First-principles data

Formula	Symmetry	Theory	Magnetic moment [μ_B/atom]
Ir₂ZnB	P6₃/mmc	DFT-r2SCAN	0.00